First-principles data

AsCl2Rb5Se4 (space group Amm2) was studied in r2SCAN+rVV10, where its Se 4p-band center vs. VBM (occupied states) equals -1.34 eV, its Cl 3p electron count per atom (filled states) equals 5.8 and its Cl 3p-band center vs. VBM (occupied states) equals -2.60 eV.
Within r²SCAN, BaCu3Ga (space group Imma) is found to have a real relative permittivity (n² − k²) at 633 nm of -5.9 and an ε2 at 633 nm of 14.
Within r2SCAN with spin–orbit coupling, C15H9N3O2 (space group P-1) is found to have a spin-orbit-induced spin splitting in the valence band of 0.00 meV, a valence-band linear Rashba/Dresselhaus spin-splitting coefficient of 0.00 eV Å, a spin splitting ΔCB of 0.00 meV and a spin-splitting strength α in the conduction band of 0.00 eV Å.
Within r2SCAN+rVV10, GaI8In2 (space group C2/m) is found to have an effective mass of electrons of 2.90 m_0.
Within r²SCAN, a self-trapped hole polaron in AgGaMg2S4 (space group I-42m) is found to have an E_trap of 0.17 eV, an energy level above the valence band maximum of 0.50 eV and a strain energy of the distorted lattice of 0.33 eV.
AgAuCdSe4Si (space group I-4) was studied in r²SCAN, where its average volume per atom equals 25.5 A^3/atom.
Within PET-OMat-S (machine-learned potential), CaNi4O8 (space group R-3m) is found to have a minimum optical phonon frequency ω_min at the Γ point (imaginary modes negative) of 121.8 1/cm.
Within r²SCAN, Bi2GeO5 (space group Cmc21) (+3% biaxial strain in the (001) plane, other dimensions held) is found to have a calculated band gap of 3.09 eV. Measurements on Bi2GeO5 (orthorhombic, Cmc21) find an optical gap of 3.35 eV (powder, nanostructure, from absorption edge near 370 nm, nanosheet microflowers, UV-vis diffuse reflectance).
Within r²SCAN, Zr2Zn3 (space group P4/mbm) is found to have a first-neighbor distance r(Zn–Zn) of 2.46 Å and a first-neighbor distance r(Zr–Zn) of 2.76 Å.
Within r2SCAN with HSE06 band edges, the C_N defect in ordered Na0.5Li0.5BNH5 (space group P-1) (2i Wyckoff site with reduced coordinates (0.49, 0.22, 0.12)) is found to have an ε(0/+1) − Ev of 3.23 eV, an Ec − ε(0/+1) of 2.33 eV, an ε(-1/0) − Ev of 3.75 eV and an Ec − ε(-1/0) of 1.81 eV.
Within r2SCAN+rVV10, Fm-3m PbSe(110) on Pm-3m LaAlO3(110) is found to have a separation work of 0.58 J m⁻², a smallest cross-interface atomic separation of 2.43 Å and an interfacial dipole energy of -0.18 eV.
Within a fit to the RPA's screening (on r2SCAN's bands), BaZnSnWO6 (space group R3m) is found to have a screening wave vector of 1.40 Å⁻¹.
Ca2FePdO6 (space group C2/m) was studied in r2SCAN+U, where its logarithmic derivative of the magnetic moment with respect to volume equals 0.53 and its bulk modulus of elasticity equals 156 GPa.
Within r²SCAN, GaRhV6 (space group Pm-3) is found to have a lattice parameter a of 4.751 Å, a crystal density of 7.404 g/cm^3, a mean nearest-neighbor separation of 2.428 Å and an average distance d_avg from Ga to the 12 nearest atoms of 2.661 Å.
Within PET-OMAD-S (machine-learned potential), In4SbSe3 (space group I4/mmm) (-1% biaxial strain in the (001) plane) is found to have an average volume per atom of 24.7 A^3/atom.
orthorhombic InBr(010)/TiO2(100) [P42/mnm] was studied in r2SCAN+rVV10, where its separation work equals 0.30 J m⁻², its smallest cross-interface atomic separation equals 2.86 Å and its interfacial dipole energy equals -0.80 eV.
Al2GaIr2PdTi3 (space group Amm2) was studied in r²SCAN, where its shear modulus equals 86.8 GPa, its modulus of elasticity equals 225 GPa, its Poisson's ratio ν equals 0.29, its crystal density equals 9.20 g/cm^3, its bulk modulus of elasticity equals 181 GPa and its universal anisotropic index equals 0.09.
Within PET-OMat-S (machine-learned potential), GeIr2LaSi (space group I4mm) is found to have a minimum optical phonon frequency ω_min at the Γ point (imaginary modes negative) of 106.5 1/cm.
Within r²SCAN, BaLi3Sn2 (space group C2/m) is found to have a shear modulus of 18 GPa and a modulus of elasticity of 44 GPa.
Within r2SCAN+rVV10, Bi2Ca4Te (space group I-42d) (evaluated at temperature T = 300 K) is found to have a phonon frequency below which 50% of the heat is carried for a grain size of 100 nm of 39 1/cm and a phonon frequency below which 90% of the heat is carried for a grain size of 100 nm of 78 1/cm.
HfZrIr6Ge8 (space group Cm) was studied in r²SCAN, where its average volume per atom equals 16.7 A^3/atom.
Within GGA-PBEsol, AgCaPd2Zn2 (space group P-3m1) is found to have a compression modulus of 75 GPa.
Fe2O7P2 (space group C2/m) was studied in r2SCAN+U, where its effective mass of electrons equals 19.00 m_0.
Within OFR2, the S_N defect (next to 3 Ti and 3 V) in N3TiVZr (space group P3m1) (1 out of 12) is found to have an average DOS within approximately ±0.4 eV of the Fermi level of 0.454 states/eV per atom.